compound; space group; method; result
BS; P-3m1; LDA; "unit cell volume 54.14 Å³; number of atoms in the cell 4"
V₂ScLuO₈; I-4m2, No. 119; PET-OMAD-S+D3(BJ) (machine-learned potential); "volume of the unit cell (Z = 2) 287.7 Å³; volume per atom 11.99 Å³"